DFT results

PET-MAD-S 1.6 (machine-learned potential) predicts that triclinic Sn$_3$HfS$_5$Se$_2$Te [P1] has a volume of the conventional unit cell of 306.9 Å³ and a number of formula units Z of 1.

PET-OMat-S (machine-learned potential) gives tetragonal HfGeO$_4$ [P$\bar{4}$m2] a cell volume (Z = 1) of 65.28 Å³.

r²SCANh predicts that BaPdS2 [Cmcm] has a unit cell volume of 413.1 Å³, a number of atoms in the cell of 16 and a volume per atom of 25.82 Å³.

rSCAN gives cubic InAl$_3$N$_4$ [Pm$\bar{3}$m] a conventional cell volume (8 atoms) of 76.39 Å³.

r²SCAN+rVV10 predicts that RbGdTe4 [P4/nbm] has a unit-cell volume (Z = 2) of 424.3 Å³.

DFT (PBE) gives rhombohedral MoTiSrBa$_2$O$_8$ [R3m] a unit cell volume (hexagonal axes, 39 atoms) of 673.4 Å³ and a volume per atom of 17.27 Å³.

DFT (r2SCAN) gives orthorhombic Pt$_5$Mn [Cmmm] a conventional cell volume of 181.2 Å³ and a number of atoms in the cell of 12.

DFT (PBE) gives tetragonal MgLaBN [P4/nmm] a volume of the unit cell (Z = 2) of 126.9 Å³.

PET-OMat-S (machine-learned potential) predicts that Ta5Mn4Ni [P4/mmm] has a volume of the conventional unit cell (Z = 1) of 143.8 Å³.

DFT (PBEsol) gives zincblende InP [F$\bar{4}$3m] a volume of the conventional unit cell of 202.2 Å³ and a number of formula units Z of 4.

DFT (r2SCAN) predicts that Cr2Pd2C [R-3m] has a unit cell volume (hexagonal axes, 15 atoms) of 183.8 Å³.

r²SCAN+rVV10 predicts that orthorhombic Ag$_2$GeSeS$_2$ [Cmc2$_1$] has a cell volume V (24 atoms) of 555.4 Å³ and a volume per atom of 23.14 Å³.

DFT (PBE) gives cubic perovskite SnSrO$_3$ a unit-cell volume (5 atoms) of 68.98 Å³.

DFT (PBEsol) predicts that tetragonal Cd$_3$Se$_2$Te [I$\bar{4}$m2] (remark: doubtful: it relaxed to a cell whose proportions differ from the given one's by over 8%) has a unit cell volume (Z = 2) of 361.7 Å³.

r²SCAN+rVV10 predicts that rhombohedral Pa$_2$SBr$_2$ [R$\bar{3}$m] has a volume of the unit cell (hexagonal axes, 15 atoms) of 398.1 Å³.

rVV10 gives orthorhombic C$_2$H$_2$N$_2$Se [Pnma] a unit cell volume of 419.6 Å³ and a number of formula units Z of 4.

DFT-LDA gives tetragonal Hf$_2$MgCaP$_4$ [P4/mmm] a volume of the conventional unit cell (Z = 1) of 145.9 Å³.

r²SCAN+rVV10 predicts that Ho4Sn3S12 [R3c] has a unit cell volume (hexagonal axes) of 2557 Å³ and a number of atoms in the cell of 114.

DFT-LDA predicts that Mg2Sc2S3Te2 [P-3m1] has a cell volume (Z = 1) of 222.5 Å³.

DFT (r2SCAN) gives monoclinic TaMnCa$_2$O$_6$ [P2$_1$/m] a unit cell volume (20 atoms) of 235.0 Å³.

DFT (PBEsol) gives NiV2O6 [C2/c] a cell volume of 457.4 Å³ and a number of atoms in the cell of 36.

DFT (r2SCAN) gives monoclinic Hf$_2$N$_2$O [C2/c] a conventional cell volume (Z = 4) of 247.4 Å³.

DFT (r2SCAN) gives tetragonal Be$_3$MgO$_4$ [I$\bar{4}$2m] a unit-cell volume of 126.9 Å³, a number of formula units Z of 2 and a volume per atom of 7.930 Å³.

DFT (r2SCAN) predicts that monoclinic Co$_{12}$Fe$_7$Si$_5$ [C2/m] has a conventional cell volume (Z = 2) of 531.4 Å³.

PET-OMAD-S (machine-learned potential) predicts that hexagonal PbIr [P6/mmm] has a volume of the conventional unit cell of 126.7 Å³ and a number of atoms in the cell of 6.

DFT (r2SCAN) gives rhombohedral MnK$_4$Br$_6$ [R$\bar{3}$c] a volume of the unit cell (hexagonal axes, Z = 6) of 2158 Å³.

DFT (PBEsol) predicts that ZrTi3O8 [Pmmm] has a unit cell volume of 131.5 Å³ and a number of atoms in the cell of 12.

DFT (r2SCAN) predicts that MgPt2Sn2 [Pmmn] has a cell volume of 197.5 Å³ and a number of atoms in the cell of 10.

BEEF-vdW predicts that tetragonal AlNi$_3$Te$_4$ [I$\bar{4}$2m] has a unit cell volume of 409.8 Å³, a number of formula units Z of 2 and a volume per atom of 25.61 Å³.

PET-OMAD-S+D3(BJ) (machine-learned potential) gives InGaAlP3 [P3m1] a volume of the unit cell (6 atoms) of 128.1 Å³ and a volume per atom of 21.35 Å³.

DFT (r2SCAN) predicts that orthorhombic HfAg$_2$SiO$_5$ [Pnma] has a volume of the unit cell (36 atoms) of 455.0 Å³.

DFT (PBE) predicts that tetragonal Al$_2$TiLa$_3$O$_9$ [P4/mmm] has a conventional cell volume of 173.3 Å³ and a number of atoms in the cell of 15.